La2Ru2Ge2C (C2/m) by DFT-r2SCAN → minimum ruthenium–carbon bond distance d_min 1.88 angstrom, minimum ruthenium–germanium bond distance d_min 2.47 angstrom, minimum lanthanum–carbon bond distance d_min 2.80 angstrom
amorphous ZrO2 with an AlCo metal gate by DFT-r2SCAN (remark: a learned potential made the glass) → work function of the separated electrode 4.176 eV, rigid work of separation 2.414 J/m^2